Within rVV10, MoN₂F₄ in P-1 (remark: other calculations of this phase find no net moment) is found to have a total spin moment of 2.00 μB per formula unit.

Within optB88-vdW, WCoIr in Imm2 (remark: another spin order may be lower) is found to have a total spin moment of 0.81 μB per formula unit.

Within r2SCANh, YCu₈Ga₇O₁₆ in C2/m is found to have a total spin moment of 0.00 μB per formula unit.

CeRuPO in P4/nmm was studied in PBEsol, where its total spin moment equals 0.55 μB per formula unit.

Within r²SCAN, Ti₃IrH₃ in Pm-3n is found to have a total spin moment of 0.00 μB per formula unit.

Within r²SCAN, Mn₂SeS in P-6m2 is found to have a total spin moment of 0.00 μB per formula unit.

Sr4CuO5 in I-4 was studied in r²SCAN, where its total spin moment equals 0.00 μB per formula unit.

Within r²SCAN, GdU4N5 in P21/m (remark: the magnetic order is undecided) is found to have a total spin moment of 0.00 μB per formula unit.

Within PBEsol+SOC, VPd₃ in R-3m (remark: another spin order may be lower) is found to have a total spin moment of 1.22 μB per formula unit.

SiN₂O₇ in P-1 was studied in r2SCAN+rVV10 (remark: the magnetic order is undecided), where its total spin moment equals 1.0 μB per formula unit.

Within PBE, beryllium sulphate in Pc is found to have a total spin moment of 0.00 μB per formula unit.

Within r2SCAN+rVV10, Cd₃TeS₂ in Cc is found to have a total spin moment of 0.00 μB per formula unit.